## CaMgPdGe2 (I-4m2)
r2SCAN meta-GGA results
shortest Ge–Ge bond length: 2.43 angstrom
shortest Mg–Ge distance: 2.62 angstrom
shortest Pd–Ge distance: 2.62 angstrom
shortest Ca–Ge distance: 3.19 angstrom

## HfNb3Mo2 (P4/mmm)
r2SCAN meta-GGA results
shortest Nb–Mo distance: 2.74 angstrom
shortest Hf–Nb distance: 2.99 angstrom

## GaCoSc₂ (P4/mmm)
r2SCAN meta-GGA results
shortest Sc–Co distance: 2.75 angstrom
shortest Sc–Ga distance: 2.89 angstrom

## UYRb₂Se₄ (P2/m)
r²SCAN+rVV10 results
shortest Y–Se distance: 2.89 angstrom
shortest U–Se distance: 2.95 angstrom
shortest Rb–Se distance: 3.40 angstrom

## Zn₃Ni₆Cr (P2₁/m)
r2SCAN meta-GGA results
shortest Ni–Zn distance: 2.43 angstrom
shortest Ni–Ni bond length: 2.46 angstrom
shortest Cr–Ni distance: 2.48 angstrom

## Be₂LiRbBr₆ (R-3)
r²SCAN+rVV10 results
shortest Be–Br distance: 2.08 angstrom
shortest Li–Br distance: 2.74 angstrom
shortest Rb–Br distance: 3.38 angstrom

## CrMg₂LaH₈ (P-3m1)
r2SCAN meta-GGA results
shortest Cr–H distance: 1.67 angstrom
shortest Mg–H distance: 1.99 angstrom
shortest La–H distance: 2.51 angstrom

## CoMg₂Si₂ (C2/m)
r2SCAN meta-GGA results
shortest Co–Si distance: 2.24 angstrom
shortest Mg–Si distance: 2.72 angstrom

## ZnAuLa₂Ge₂ (Pmm2)
r2SCAN meta-GGA results
shortest Zn–Ge distance: 2.45 angstrom
shortest Au–Ge distance: 2.56 angstrom
shortest La–Ge distance: 3.28 angstrom
shortest La–Au distance: 3.30 angstrom

## Y3AgS (Pnma)
r²SCAN+rVV10 results
shortest Y–S distance: 2.71 angstrom
shortest Y–Ag distance: 2.96 angstrom

## ZrAuKS₃ (P2₁/m)
r2SCAN meta-GGA results
shortest Au–S distance: 2.43 angstrom
shortest Zr–S distance: 2.54 angstrom
shortest K–S distance: 3.15 angstrom

## La4Ni2Cu5 (P2/m)
r2SCAN meta-GGA results
shortest Ni–Ni bond length: 2.37 angstrom
shortest Cu–Cu bond length: 2.38 angstrom
shortest Ni–Cu distance: 2.42 angstrom
shortest La–Ni distance: 2.93 angstrom
shortest La–Cu distance: 2.98 angstrom

## Rb2NaUBr6 (P21/c)
r²SCAN+U results
shortest U–Br distance: 2.91 angstrom
shortest Na–Br distance: 2.93 angstrom
shortest Rb–Br distance: 3.46 angstrom

## Ru₄ZrSi₂ (Pnma)
r2SCAN meta-GGA results
shortest Ru–Si distance: 2.35 angstrom
shortest Zr–Ru distance: 2.76 angstrom

## Al₄Sc₅La (P4/mmm)
r2SCAN meta-GGA results
shortest Sc–Al distance: 2.92 angstrom
shortest La–La bond length: 3.37 angstrom

## Th₄GeAsSe₂ (P2/m)
r²SCAN+rVV10 results
shortest Th–Ge distance: 2.95 angstrom
shortest Th–As distance: 2.97 angstrom
shortest Th–Se distance: 3.02 angstrom

## Co₂AcCs₂O₆ (R-3m)
r²SCAN+U results
shortest Co–O distance: 1.73 angstrom
shortest Ac–O distance: 2.48 angstrom
shortest Cs–O distance: 3.25 angstrom

## CaPTe₃ (P2₁/c)
r²SCAN+rVV10 results
shortest P–P bond length: 2.24 angstrom
shortest P–Te distance: 2.43 angstrom
shortest Ca–Te distance: 3.19 angstrom

## TcBr3 (Pmmn)
r²SCAN+rVV10 results
shortest Tc–Br distance: 2.51 angstrom

## C21H16Cl2O (C2/c)
r²SCAN+rVV10 results
shortest C–H distance: 1.08 angstrom
shortest C–O distance: 1.24 angstrom
shortest C–C bond length: 1.36 angstrom
shortest C–Cl distance: 1.73 angstrom

## Cu₄Ag₃F₁₂ (C2/m)
r²SCAN+U results
shortest Cu–F distance: 1.90 angstrom
shortest Ag–F distance: 2.22 angstrom

## VTa₄S₈ (P6₃/mmc)
r2SCAN meta-GGA results
shortest V–S distance: 2.44 angstrom
shortest Ta–S distance: 2.45 angstrom

## ErAgCs₂Cl₆ (Fm-3m)
r²SCAN+rVV10 results
shortest Er–Cl distance: 2.59 angstrom
shortest Ag–Cl distance: 2.70 angstrom
shortest Cs–Cl distance: 3.74 angstrom

## C24H12Cl4FeO10S8 (C2/m)
r²SCAN+rVV10 results
shortest H–O distance: 0.99 angstrom
shortest H–C distance: 1.08 angstrom
shortest C–O distance: 1.24 angstrom
shortest C–C bond length: 1.34 angstrom
shortest C–S distance: 1.72 angstrom
shortest C–Cl distance: 1.73 angstrom

## Gd₂H₄Te (R-3m)
r2SCAN meta-GGA results
shortest Gd–H distance: 2.25 angstrom
shortest Gd–Te distance: 3.15 angstrom

## FeN2F2 (C2/m)
r²SCAN+rVV10 results
shortest N–N bond length: 1.08 angstrom
shortest Fe–F distance: 2.07 angstrom

## tetragonal Pb₃O₄
r2SCAN meta-GGA results
shortest Pb–O distance: 2.15 angstrom

## NbCs₆P₄ (P6₃mc)
r²SCAN+rVV10 results
shortest Nb–P distance: 2.38 angstrom
shortest Cs–P distance: 3.51 angstrom

## RbNaMgP2O7 (Cmc21)
r2SCAN meta-GGA results
shortest P–O distance: 1.50 angstrom
shortest Mg–O distance: 1.94 angstrom
shortest Na–O distance: 2.25 angstrom
shortest Rb–O distance: 2.99 angstrom

## IrRuCa₂Si₂ (P-4m2)
r2SCAN meta-GGA results
shortest Ir–Si distance: 2.41 angstrom
shortest Ru–Si distance: 2.41 angstrom
shortest Ca–Ru distance: 3.04 angstrom

## Ca2CrNb2O8 (P-1)
r²SCAN+U results
shortest Nb–O distance: 1.83 angstrom
shortest Cr–O distance: 2.00 angstrom
shortest Ca–O distance: 2.23 angstrom

## Cu₃PbTeO₇ (Pnma)
r2SCAN meta-GGA results
shortest Cu–O distance: 1.87 angstrom
shortest Te–O distance: 1.88 angstrom
shortest Pb–O distance: 2.43 angstrom